Simulation summary

intermetallic LiMg$_3$Ga$_3$ (space group Cmcm) / G0W0 from r²SCAN / τ$_e$ at 2 eV (G₀W₀): 8.0 fs / hot-electron inelastic mean free path at 2 eV calculated with G0W0: 6.0 nm / hot-electron inelastic mean free path at 5 eV calculated with G0W0: 1.7 nm / G0W0 hole lifetime at 2 eV: 5.5 fs / hole IMFP at 2 eV (G0W0): 3.6 nm
intermetallic CaNiIn$_2$ (space group Cmcm) / G0W0 from r²SCAN / τ$_e$ at 2 eV (G₀W₀): 8.8 fs / hot-electron inelastic mean free path at 2 eV calculated with G0W0: 3.8 nm / hot-electron inelastic mean free path at 5 eV calculated with G0W0: 0.6 nm / G0W0 hole lifetime at 2 eV: 3.7 fs / hole IMFP at 2 eV (G0W0): 0.6 nm
HgBS (space group R$\bar{3}$m) / G0W0 from r²SCAN / τ$_e$ at 2 eV (G₀W₀): 13.6 fs / hot-electron inelastic mean free path at 2 eV calculated with G0W0: 10.3 nm / hot-electron inelastic mean free path at 5 eV calculated with G0W0: 2.7 nm / G0W0 hole lifetime at 2 eV: 7.8 fs / hole IMFP at 2 eV (G0W0): 8.8 nm
intermetallic Y$_2$Au$_6$Cd (space group I4/mmm), start: r²SCAN / G0W0 from r²SCAN / τ$_e$ at 2 eV (G₀W₀): 10.9 fs / hot-electron inelastic mean free path at 2 eV calculated with G0W0: 4.9 nm / G0W0 hole lifetime at 2 eV: 10.5 fs / hole IMFP at 2 eV (G0W0): 6.4 nm / hot-electron inelastic mean free path at 5 eV calculated with G0W0: 1.0 nm